First-principles data

We ran r2SCAN+rVV10 on LaBiSbO6 (space group #14) and found that its conventional cell volume is 999.4 Å³, its number of formula units Z is 8 and its volume per atom is 13.88 Å³. When Ca10LiIn (space group P-1) is calculated with HISS, the conventional cell volume is 481.5 Å³ and the number of atoms in the cell is 12. When AuCu2I2Br2 (space group #35) is calculated with PET-OMat-S (machine-learned potential), the conventional cell volume is 423.8 Å³, the number of atoms in the cell is 14 and the volume per atom is 30.27 Å³. We ran EAM (force field) on CoPtNi4 (space group #65) and found that its conventional cell volume (Z = 2) is 135.3 Å³ and its volume per atom is 11.27 Å³. We ran r²SCAN on Zr2Rh3Ir3Au4 (space group #164) and found that its conventional cell volume is 385.9 Å³ and its number of formula units Z is 2. We ran PBEsol on Ga4PBi2Sb (space group #121) and found that its conventional cell volume is 441.1 Å³ and its number of atoms in the cell is 16. When RbKCdTe2 (space group I-4m2) is calculated with PBEsol, the conventional cell volume (Z = 2) is 375.1 Å³. When CoNiCu2 (space group #47) is calculated with EAM (force field), the conventional cell volume (4 atoms) is 45.54 Å³. When K2CaSnO4 (space group P2/m) is calculated with r2SCAN+D3(BJ), the conventional cell volume (Z = 1) is 117.4 Å³. When magnesium metaborate (space group #14) is calculated with PBE0, the conventional cell volume (Z = 2) is 128.0 Å³ and the volume per atom is 9.140 Å³. We ran r²SCAN on HfNbSi2 (space group #11) and found that its conventional cell volume (Z = 2) is 129.0 Å³ and its volume per atom is 16.12 Å³. When CsKHgF6 (space group #156) is calculated with LDA, the conventional cell volume (9 atoms) is 139.0 Å³ and the volume per atom is 15.44 Å³. We ran r2SCAN+rVV10 on zinc tin diarsenide (space group #160) and found that its conventional cell volume (hexagonal axes) is 299.4 Å³ and its number of formula units Z is 3. We ran r2SCAN+U on NbV3O10 (space group #75) and found that its conventional cell volume (Z = 1) is 178.6 Å³. We ran r2SCAN+rVV10 on ScSbTe (space group #62) and found that its conventional cell volume (12 atoms) is 302.4 Å³. We ran PBEsol on RbMgRhCl6 (space group #149) and found that its conventional cell volume (Z = 1) is 248.6 Å³. We ran PBEsol on dimanganese nitride (space group #136) and found that its conventional cell volume (Z = 2) is 56.55 Å³ and its volume per atom is 9.425 Å³. When SrCu2GeSb2 (space group #164) is calculated with MS-PBEl, the conventional cell volume is 135.4 Å³ and the number of formula units Z is 1. When IrPtGeSi (space group Pmn21) is calculated with PBEsol, the conventional cell volume (Z = 2) is 120.6 Å³. When Cd3AsBr3 (space group #6) is calculated with r2SCAN+rVV10, the conventional cell volume is 220.2 Å³ and the number of atoms in the cell is 7. We ran r2SCAN+D3(BJ)-ATM on YPd2Si (space group #194) and found that its conventional cell volume is 142.5 Å³ and its number of atoms in the cell is 8. When Hf2NTe (space group #25) is calculated with MACE-MPA-0 (machine-learned potential) (remark: doubtful: it relaxed to a cell whose proportions differ from the given one's by over 8%), the conventional cell volume is 71.13 Å³, the number of formula units Z is 1 and the volume per atom is 17.78 Å³. We ran revTPSS on TiRu2RhAl2 (space group #99) and found that its conventional cell volume (6 atoms) is 81.60 Å³ and its volume per atom is 13.60 Å³. When Si2(CN2)N2 (space group #41) is calculated with r2SCAN+rVV10, the conventional cell volume (28 atoms) is 366.2 Å³.